Within r2SCAN+rVV10, SrIn2Te2Se2 [Cccm] is found to have an average Bader volume of Sr of 21.1 Å³, an average Bader volume of In of 20.6 Å³, an average Bader volume of Te of 43.1 Å³ and an average Bader volume of Se of 37.8 Å³.
Li3Au3In2 [R3m] was studied in r2SCAN, where its average Bader volume of Li equals 3.7 Å³, its average Bader volume of Au equals 28.7 Å³ and its average Bader volume of In equals 21.0 Å³.
Within r2SCAN, CaRh6Sb4 [P-6m2] is found to have an average Bader volume of Ca of 13.5 Å³, an average Bader volume of Rh of 18.2 Å³ and an average Bader volume of Sb of 19.1 Å³.
Nb3Br7Cl [P3m1] was studied in r2SCAN+rVV10, where its average Bader volume of Nb equals 14.2 Å³, its average Bader volume of Br equals 30.5 Å³ and its average Bader volume of Cl equals 23.0 Å³.
ScAg5Zn2 [Amm2] was studied in r2SCAN, where its average Bader volume of Sc equals 11.3 Å³, its average Bader volume of Ag equals 18.9 Å³ and its average Bader volume of Zn equals 15.5 Å³.
TiVMo4 [C2/m] was studied in r2SCAN, where its average Bader volume of Ti equals 10.1 Å³, its average Bader volume of V equals 11.3 Å³ and its average Bader volume of Mo equals 17.4 Å³.
Within r2SCAN+U, NaCeCu2Cl8 [P-1] is found to have an average Bader volume of Na of 9.6 Å³, an average Bader volume of Ce of 17.9 Å³, an average Bader volume of Cu of 13.9 Å³ and an average Bader volume of Cl of 32.9 Å³.
Sc8Co2In [Imm2] was studied in r2SCAN, where its average Bader volume of Sc equals 14.4 Å³, its average Bader volume of Co equals 36.8 Å³ and its average Bader volume of In equals 40.6 Å³.
LiRuCl6 [C2/m] was studied in r2SCAN+rVV10, where its average Bader volume of Li equals 3.6 Å³, its average Bader volume of Ru equals 11.8 Å³ and its average Bader volume of Cl equals 27.4 Å³.
C9H16N2O7S [P2_1] was studied in r2SCAN+rVV10, where its average Bader volume of C equals 8.5 Å³, its average Bader volume of H equals 5.1 Å³, its average Bader volume of O equals 18.0 Å³, its average Bader volume of N equals 11.6 Å³ and its average Bader volume of S equals 5.0 Å³.
LaBe3P3 [Pnma] was studied in r2SCAN, where its average Bader volume of La equals 20.5 Å³, its average Bader volume of Be equals 2.4 Å³ and its average Bader volume of P equals 28.9 Å³.
Within r2SCAN, Y2AuGa3 [P3m1] is found to have an average Bader volume of Y of 15.9 Å³, an average Bader volume of Au of 27.4 Å³ and an average Bader volume of Ga of 21.7 Å³.
FrLiF2 [C2/c] was studied in r2SCAN, where its average Bader volume of Fr equals 37.5 Å³, its average Bader volume of Li equals 2.9 Å³ and its average Bader volume of F equals 17.3 Å³.
Within r2SCAN+rVV10, TlGa3I8 [C2/m] is found to have an average Bader volume of Tl of 35.9 Å³, an average Bader volume of Ga of 18.8 Å³ and an average Bader volume of I of 49.6 Å³.
Within r2SCAN, Y4Fe3In16 [P4/mmm] is found to have an average Bader volume of Y of 17.6 Å³, an average Bader volume of Fe of 15.6 Å³ and an average Bader volume of In of 25.8 Å³.
BAM (MgAlB14) was studied in r2SCAN, where its average Bader volume of Mg equals 5.7 Å³, its average Bader volume of Al equals 3.7 Å³ and its average Bader volume of B equals 8.1 Å³.
Sr3Al2N4 [Pnna] was studied in r2SCAN, where its average Bader volume of Sr equals 17.8 Å³, its average Bader volume of Al equals 4.0 Å³ and its average Bader volume of N equals 19.9 Å³.
Within r2SCAN, CaIn6Ga [P4/mmm] is found to have an average Bader volume of Ca of 15.1 Å³, an average Bader volume of In of 27.6 Å³ and an average Bader volume of Ga of 21.8 Å³.
Within r2SCAN, TiNiIrZn [I-4m2] is found to have an average Bader volume of Ti of 9.0 Å³, an average Bader volume of Ni of 12.7 Å³, an average Bader volume of Ir of 20.3 Å³ and an average Bader volume of Zn of 11.2 Å³.
Within r2SCAN, Ga11O15N [P1] is found to have an average Bader volume of Ga of 7.6 Å³, an average Bader volume of O of 12.2 Å³ and an average Bader volume of N of 12.2 Å³.
Within r2SCAN+rVV10, Os3H2C8O8S2 [C2/c] is found to have an average Bader volume of Os of 15.7 Å³, an average Bader volume of H of 8.1 Å³, an average Bader volume of C of 10.2 Å³, an average Bader volume of O of 19.2 Å³ and an average Bader volume of S of 25.3 Å³.
GdPt3 [Pm-3m] was studied in r2SCAN, where its average Bader volume of Gd equals 13.8 Å³ and its average Bader volume of Pt equals 18.7 Å³.
Within r2SCAN, Zr3Pt4Zn2 [C2/m] is found to have an average Bader volume of Zr of 13.1 Å³, an average Bader volume of Pt of 22.8 Å³ and an average Bader volume of Zn of 14.1 Å³.
Within r2SCAN, Au6Zn5Al [C2/m] is found to have an average Bader volume of Au of 20.8 Å³, an average Bader volume of Zn of 11.4 Å³ and an average Bader volume of Al of 6.5 Å³.